## Zr5In3 in Fmmm, (110) surface, 7.6 Å film
r2SCAN results
vacuum work function: 4.17 eV

## ThTe2Cl2 in C2/m, No. 12
r²SCAN+rVV10 results
average Bader volume per Th atom: 21.1 Å^3
average Bader volume per Te atom: 38.5 Å^3
average Bader volume per Cl atom: 30.2 Å^3

## Ba3AgBiO6 in R-3c, No. 167, evaluated at temperature T = 300 K
r2SCAN results
phonon frequency below which 50% of the heat is carried for a grain size of 100 nm: 58 cm⁻¹
phonon frequency below which 90% of the heat is carried for a grain size of 100 nm: 238 cm⁻¹

## CaB2O4-I
r2SCAN results
frequency of the highest polar LO mode: 1603 cm⁻¹

## YbFeGe in C2/m
r2SCAN results
Yb 5d PDOS at E_F (states/eV/Yb atom): 0.59
Yb 4f PDOS at E_F (states/eV/Yb atom): 1.20
Fe 3d PDOS at E_F (states/eV/Fe atom): 0.90
Ge 4s PDOS at E_F (states/eV/Ge atom): 0.020
Ge 4p PDOS at E_F (states/eV/Ge atom): 0.35

## K6CrP4 in P63mc, No. 186
r²SCAN+rVV10 results
formation enthalpy: -0.45 eV/atom

## LaCu in Pm-3m
r2SCAN results
colour parameter L*: 77
redness (a*): -2
color parameter b*: -1
C*_ab: 3

## Lu2Ta2O7 in Fd-3m, No. 227
r2SCAN results
average Bader volume per Lu atom: 11.3 Å^3
average Bader volume per Ta atom: 11.2 Å^3
average Bader volume per O atom: 12.2 Å^3

## GeVO4 in I41md, No. 109
r²SCAN+U results
electron effective mass in the ab plane: 3.5 m₀
electron mass parallel to the c-axis: 5.8 m₀

## ScZr8 in I4/mmm
r2SCAN results
unscreened Drude plasma frequency ħω_p: 4.57 eV
lowest bare plasma energy over all polarisations: 4.41 eV
energy of the lowest-lying plasmon: 7.81 eV
plasmonic figure of merit −ε′/ε″ at 633 nm: 0.32
percentage of solar radiation absorbed by an opaque slab: 36 %
luminous transmittance of a 10 nm thick film: 27 %

## GaPO3Se in P1
r2SCAN results
average QTAIM charge of Ga: 1.78 e
average QTAIM charge of P: 3.16 e
average QTAIM charge of O: -1.49 e
average QTAIM charge of Se: -0.47 e

## Hf10MoGe5 in Amm2, No. 38, two solute atoms far from each other
OFR2 results
remark: doubtful: it includes the strain energy of another functional's geometry
E(pair) − E(isolated defects): 0.366 eV

## orthorhombic SrCaGe(001) covered by cubic BAs(110)
r²SCAN+rVV10 with HSE06 band edges results
VBO (film relative to the substrate): -0.33 eV
CBO (film relative to the substrate): 0.57 eV

## K3SrPu2O9 in Cm, No. 8
r²SCAN+U results
calculated E_gap: 1.15 eV

## Cd2ZnO3 in Imm2, No. 44, point defect V_O, 2b position, fractional coordinates 0, 0.5, 0.72, optimal growth conditions for forming the defect
r²SCAN with HSE06 band edges results
remark: further charges may be stable
formation energy at the VBM for charge state +2: -1.89 eV
formation energy at the VBM for charge state +1: -0.68 eV
formation energy at the VBM for charge state 0: 0.50 eV

## AgZnTe2 in I-42d, +3% uniaxial strain along [110]
HSE06 results
density of states within about 0.2 eV of the Fermi energy: 0.560 states/eV per atom

## CuInO in I4/mmm, No. 139
r2SCAN results
formation enthalpy: -0.53 eV/atom

## AlBAs2 in R3m, -2% biaxial strain in the (0001) plane
PBEsol results
E(ε) − E(0): 9.435 meV per atom
average in-plane stress (tensile positive): -4.132 GPa

## V7Sn in I4/mmm
MS1 results
cell volume per atom: 14.2 Å3/atom

## Nb2O5 in C2/m, No. 12, +3% strain applied along the [001] axis
HSE06 results
calculated min. direct gap: 4.189 eV
experimental value: unstrained Nb2O5 (orthorhombic, Pbam): band gap = 3.5 eV

## SrCa5Mg6 in Cmmm
r2SCAN results
average QTAIM charge of Sr: 1.12 e
average QTAIM charge of Ca: 1.20 e
average QTAIM charge of Mg: -1.19 e

## LaAl2 in Imma
r2SCAN results
La 5d PDOS at E_F (states/eV/La atom): 1.10
La 4f PDOS at E_F (states/eV/La atom): 0.081
Al 3p PDOS at E_F (states/eV/Al atom): 0.31

## Bi6SnSe10 in R-3m, No. 166
r²SCAN+rVV10 results
Bi 6s PDOS per atom integrated over occupied states: 2.0
barycentre of the filled part of the Bi 6s band referenced to the valence band edge E_v: -10.55 eV
Bi 6p PDOS per atom integrated over occupied states: 2.3
Sn 5s PDOS per atom integrated over occupied states: 1.9
barycentre of the filled part of the Sn 5s band referenced to the valence band edge E_v: -5.58 eV
Sn 5p PDOS per atom integrated over occupied states: 1.7

## RbTiO(PO4) in Pna21, No. 33
PBE results
C33: 144 GPa
C44: 50.2 GPa
C66: 42.5 GPa